With r²SCAN, we obtain for Cd5ZnSe2S2Te2 (Cm) a unit cell volume (24 atoms) of 685.3 Å³.

With r²SCAN, we obtain for K2Ag3Pb2O6 (P-31m, #162) a unit cell volume (Z = 1) of 219.7 Å³.